First-principles data

| Formula | Space group | Functional | Remark | Result |
|---|---|---|---|---|
| CdSnO3 (cadmium tin oxide) | R32 | SevenNet-l3i5 (machine-learned potential) | - | cell volume V (hexagonal axes) 406.0 Å³; number of atoms in the cell 30 |
| TaWN2 (tantalum tungsten nitride) | P-3m1 | MACE-MPA-0 (machine-learned potential) | - | volume of the unit cell (12 atoms) 125.6 Å³; volume per atom 10.46 Å³ |
| BaCaSb (barium calcium antimonide) | P4/nmm | DFT-r2SCAN | - | volume of the unit cell (6 atoms) 223.6 Å³; volume per atom 37.27 Å³ |
| MgAl2O4 (magnesium aluminum oxide) | R3m | rigid-ion Morse (force field) | - | unit cell volume (hexagonal axes) 389.7 Å³; number of atoms in the cell 42 |
| Al2NP | R-3m | DFT-PBEsol | - | volume of the unit cell (hexagonal axes, Z = 3) 141.9 Å³ |
| Sc9Ga3O2 | P-3m1 | DFT-r2SCAN | - | unit cell volume (Z = 1) 248.6 Å³ |
| Bi(SeO3)Cl | P212121 | r2SCAN+rVV10 | - | conventional cell volume 431.0 Å³; number of atoms in the cell 24 |
| bct In | - | MACE-MPA-0 (machine-learned potential) | doubtful | unit cell volume 54.42 Å³; number of atoms in the cell 2 |